Formula & Symmetry & System & Method & Remark & Result \\
\hline
RuMo$_{2}$Se$_{4}$ & No. 2 & n-type carriers & HSE06+SOC & - & S at carrier concentration 1e+18 cm⁻³ and T = 300 K -480 μV/K; S at carrier concentration 1e+19 cm⁻³ and T = 300 K -288 μV/K; S at carrier concentration 1e+20 cm⁻³ and T = 300 K -131 μV/K; S at carrier concentration 1e+21 cm⁻³ and T = 300 K -56 μV/K \\
ZnSe$_{2}$O$_{5}$ & No. 60 & p-type carriers & HSE06+SOC & - & S at carrier concentration 1e+18 cm⁻³ and T = 300 K 546 μV/K; S at carrier concentration 1e+19 cm⁻³ and T = 300 K 349 μV/K; S at carrier concentration 1e+20 cm⁻³ and T = 300 K 165 μV/K; S at carrier concentration 1e+21 cm⁻³ and T = 300 K 47 μV/K \\
Li3NbO4 & Pmn21 & electrons & HSE06+SOC & The electrons are so heavy that they may hop rather than move in bands, which the calculation assumes & S at carrier concentration 1e+18 cm⁻³ and T = 300 K -728 μV/K; S at carrier concentration 1e+19 cm⁻³ and T = 300 K -530 μV/K; S at carrier concentration 1e+20 cm⁻³ and T = 300 K -333 μV/K; S at carrier concentration 1e+21 cm⁻³ and T = 300 K -150 μV/K \\
Pb2CdUO6 & P21/c & electrons & r2SCAN+SOC & The undoped crystal's own electrons and holes change the coefficient by 10 μV/K or more up to 10¹⁸ per cm³ at 900 K, and the second set's often at heavier doping and lower temperature too. Those values hang on the gap, and on giving electrons and holes the same relaxation time. r2SCAN usually makes a gap too narrow. HSE06 gives these bands a gap of 2.98 eV; The electrons are so heavy that they may hop rather than move in bands, which the calculation assumes & S at carrier concentration 1e+18 cm⁻³ and T = 300 K -795 μV/K; S at carrier concentration 1e+19 cm⁻³ and T = 300 K -597 μV/K; S at carrier concentration 1e+20 cm⁻³ and T = 300 K -398 μV/K; S at carrier concentration 1e+21 cm⁻³ and T = 300 K -199 μV/K \\
BaAgP & No. 194 & p-type carriers & HSE06+SOC & - & S at carrier concentration 1e+18 cm⁻³ and T = 300 K 386 μV/K; S at carrier concentration 1e+19 cm⁻³ and T = 300 K 199 μV/K; S at carrier concentration 1e+20 cm⁻³ and T = 300 K 62 μV/K \\
AgVF6 & P42/mcm & holes & r2SCAN+SOC & The undoped crystal's own electrons and holes change the coefficient by 10 μV/K or more up to 10¹⁹ per cm³ at 900 K, and the second set's often at heavier doping and lower temperature too. Those values hang on the gap, and on giving electrons and holes the same relaxation time. r2SCAN usually makes a gap too narrow. HSE06 gives these bands a gap of 2.40 eV; The holes are so heavy that they may hop rather than move in bands, which the calculation assumes & S at carrier concentration 1e+18 cm⁻³ and T = 300 K 738 μV/K; S at carrier concentration 1e+19 cm⁻³ and T = 300 K 540 μV/K; S at carrier concentration 1e+20 cm⁻³ and T = 300 K 345 μV/K; S at carrier concentration 1e+21 cm⁻³ and T = 300 K 163 μV/K \\
Ruddlesden–Popper Sr$_{3}$Ti$_{2}$O$_{7}$ & No. 139 & p-type carriers & r2SCAN+SOC & - & S at carrier concentration 1e+18 cm⁻³ and T = 300 K 638 μV/K; S at carrier concentration 1e+19 cm⁻³ and T = 300 K 441 μV/K; S at carrier concentration 1e+20 cm⁻³ and T = 300 K 252 μV/K; S at carrier concentration 1e+21 cm⁻³ and T = 300 K 124 μV/K \\
wurtzite-stannite Ag₂ZnGeS₄ & - & negative charge carriers (e⁻) & r2SCAN+SOC & - & S at carrier concentration 1e+18 cm⁻³ and T = 300 K -285 μV/K; S at carrier concentration 1e+19 cm⁻³ and T = 300 K -116 μV/K; S at carrier concentration 1e+20 cm⁻³ and T = 300 K -32 μV/K \\
Ba2LaZn2TaO8 & P4/mmm & holes & HSE06+SOC & - & S at carrier concentration 1e+18 cm⁻³ and T = 300 K 522 μV/K; S at carrier concentration 1e+19 cm⁻³ and T = 300 K 324 μV/K; S at carrier concentration 1e+20 cm⁻³ and T = 300 K 143 μV/K; S at carrier concentration 1e+21 cm⁻³ and T = 300 K 28 μV/K \\
CdZnTe$_{2}$ & No. 8 & n-type carriers & r2SCAN+SOC & - & S at carrier concentration 1e+18 cm⁻³ and T = 300 K -206 μV/K; S at carrier concentration 1e+19 cm⁻³ and T = 300 K -68 μV/K \\
InF$_{3}$ & No. 167 & n-type carriers & r2SCAN+SOC & - & S at carrier concentration 1e+18 cm⁻³ and T = 300 K -405 μV/K; S at carrier concentration 1e+19 cm⁻³ and T = 300 K -214 μV/K; S at carrier concentration 1e+20 cm⁻³ and T = 300 K -69 μV/K \\
Sr2CaWO6 & P21/c & holes & r2SCAN+SOC & The holes are so heavy that they may hop rather than move in bands, which the calculation assumes & S at carrier concentration 1e+18 cm⁻³ and T = 300 K 816 μV/K; S at carrier concentration 1e+19 cm⁻³ and T = 300 K 618 μV/K; S at carrier concentration 1e+20 cm⁻³ and T = 300 K 420 μV/K; S at carrier concentration 1e+21 cm⁻³ and T = 300 K 220 μV/K \\
YBiTeO6 & P-31c & electrons & HSE06+SOC & - & S at carrier concentration 1e+18 cm⁻³ and T = 300 K -448 μV/K; S at carrier concentration 1e+19 cm⁻³ and T = 300 K -259 μV/K; S at carrier concentration 1e+20 cm⁻³ and T = 300 K -138 μV/K; S at carrier concentration 1e+21 cm⁻³ and T = 300 K -70 μV/K \\
alpha-BeCl$_{2}$ & No. 72 & p-type carriers & HSE06+SOC & - & S at carrier concentration 1e+18 cm⁻³ and T = 300 K 709 μV/K; S at carrier concentration 1e+19 cm⁻³ and T = 300 K 510 μV/K; S at carrier concentration 1e+20 cm⁻³ and T = 300 K 314 μV/K; S at carrier concentration 1e+21 cm⁻³ and T = 300 K 127 μV/K \\
SrCaMgAs2 & Cmc21 & electrons & HSE06+SOC & - & S at carrier concentration 1e+18 cm⁻³ and T = 300 K -388 μV/K; S at carrier concentration 1e+19 cm⁻³ and T = 300 K -198 μV/K; S at carrier concentration 1e+20 cm⁻³ and T = 300 K -62 μV/K \\
Hg2Cr2O8·H2O & C2/c & holes & r2SCAN+SOC & The holes are so heavy that they may hop rather than move in bands, which the calculation assumes & S at carrier concentration 1e+18 cm⁻³ and T = 300 K 720 μV/K; S at carrier concentration 1e+19 cm⁻³ and T = 300 K 521 μV/K; S at carrier concentration 1e+20 cm⁻³ and T = 300 K 323 μV/K; S at carrier concentration 1e+21 cm⁻³ and T = 300 K 131 μV/K \\
Ca3Sn2O7 & Cmc21 & electrons & HSE06+SOC & - & S at carrier concentration 1e+18 cm⁻³ and T = 300 K -385 μV/K; S at carrier concentration 1e+19 cm⁻³ and T = 300 K -196 μV/K; S at carrier concentration 1e+20 cm⁻³ and T = 300 K -60 μV/K \\
Li$_{8}$Pb$_{3}$ & No. 166 & n-type carriers & HSE06+SOC & - & S at carrier concentration 1e+18 cm⁻³ and T = 300 K 1 μV/K; S at carrier concentration 1e+19 cm⁻³ and T = 300 K 1 μV/K; S at carrier concentration 1e+20 cm⁻³ and T = 300 K 1 μV/K; S at carrier concentration 1e+21 cm⁻³ and T = 300 K 2 μV/K \\
BaAgAuSiTe$_{4}$ & No. 5 & p-type carriers & r2SCAN+SOC & The undoped crystal's own electrons and holes change the coefficient by 10 μV/K or more up to 10¹⁸ per cm³ at 300 K, up to 10¹⁹ at 600 K and up to 10¹⁹ at 900 K, and the second set's often at heavier doping and lower temperature too. Those values hang on the gap, and on giving electrons and holes the same relaxation time. r2SCAN usually makes a gap too narrow. HSE06 gives these bands a gap of 0.44 eV & S at carrier concentration 1e+18 cm⁻³ and T = 300 K 440 μV/K; S at carrier concentration 1e+19 cm⁻³ and T = 300 K 268 μV/K; S at carrier concentration 1e+20 cm⁻³ and T = 300 K 83 μV/K \\
Ba$_{3}$SiO & No. 74 & n-type carriers & r2SCAN+SOC & The undoped crystal's own electrons and holes change the coefficient by 10 μV/K or more up to 10¹⁸ per cm³ at 300 K, up to 10¹⁹ at 600 K and up to 10²⁰ at 900 K, and the second set's often at heavier doping and lower temperature too. Those values hang on the gap, and on giving electrons and holes the same relaxation time. r2SCAN usually makes a gap too narrow. HSE06 gives these bands a gap of 0.34 eV & S at carrier concentration 1e+18 cm⁻³ and T = 300 K -363 μV/K; S at carrier concentration 1e+19 cm⁻³ and T = 300 K -213 μV/K; S at carrier concentration 1e+20 cm⁻³ and T = 300 K -98 μV/K; S at carrier concentration 1e+21 cm⁻³ and T = 300 K -33 μV/K \\
Y$_{2}$CH$_{2}$ & No. 164 & n-type carriers & HSE06+SOC & - & S at carrier concentration 1e+18 cm⁻³ and T = 300 K -32 μV/K; S at carrier concentration 1e+19 cm⁻³ and T = 300 K -35 μV/K; S at carrier concentration 1e+20 cm⁻³ and T = 300 K -47 μV/K; S at carrier concentration 1e+21 cm⁻³ and T = 300 K -39 μV/K \\
Ba$_{2}$TiS$_{4}$ & No. 62 & n-type carriers & r2SCAN+SOC & - & S at carrier concentration 1e+18 cm⁻³ and T = 300 K -517 μV/K; S at carrier concentration 1e+19 cm⁻³ and T = 300 K -322 μV/K; S at carrier concentration 1e+20 cm⁻³ and T = 300 K -152 μV/K; S at carrier concentration 1e+21 cm⁻³ and T = 300 K -68 μV/K \\
nadorite (PbSbO$_{2}$Cl) & - & p-type carriers & HSE06+SOC & - & S at carrier concentration 1e+18 cm⁻³ and T = 300 K 594 μV/K; S at carrier concentration 1e+19 cm⁻³ and T = 300 K 396 μV/K; S at carrier concentration 1e+20 cm⁻³ and T = 300 K 202 μV/K; S at carrier concentration 1e+21 cm⁻³ and T = 300 K 51 μV/K \\
wurtzite BAs & - & n-type carriers & HSE06+SOC & - & S at carrier concentration 1e+18 cm⁻³ and T = 300 K -519 μV/K; S at carrier concentration 1e+19 cm⁻³ and T = 300 K -323 μV/K; S at carrier concentration 1e+20 cm⁻³ and T = 300 K -144 μV/K; S at carrier concentration 1e+21 cm⁻³ and T = 300 K -59 μV/K \\